Calculated properties

triclinic CsTiSe3 in P-1
functional: r2SCAN+rVV10
formation energy per atom: -1.3 eV atom⁻¹

tetragonal FeNi9Sn2 in P4/mmm
functional: DFT (r2SCAN)
formation energy per atom: -0.1 eV atom⁻¹

hexagonal BaIn2O4 in P6322
functional: PBEsol+D3(BJ)
formation energy per atom: -1.8 eV atom⁻¹

IrTaO5 in P2/c
functional: r2SCAN+rVV10
formation energy per atom: -1.9 eV atom⁻¹